Simulation summary

Compound & Space group & Functional & Result \\
\hline
monoclinic Dy$_2$O$_3$ & - & r2SCAN & rms atomic displacement of dysprosium per Cartesian direction at 298 K 0.067 Å; rms atomic displacement of oxygen per Cartesian direction at 298 K 0.082 Å \\
monoclinic SnVO$_2$ & #12 & r2SCAN+U & rms atomic displacement of tin per Cartesian direction at 298 K 0.097 Å; rms atomic displacement of vanadium per Cartesian direction at 298 K 0.068 Å; rms atomic displacement of oxygen per Cartesian direction at 298 K 0.077 Å \\